First-principles data

Calculations on Y₂FeSi₂ (#12) with r2SCAN yield an elastic constant (C44) of 74.1 GPa, an elastic constant (C55) of 58.5 GPa, an elastic constant (C66) of 80.3 GPa, an elastic constant (C15) of -12.0 GPa, an elastic constant (C25) of 0.9 GPa and an elastic constant (C35) of -0.2 GPa.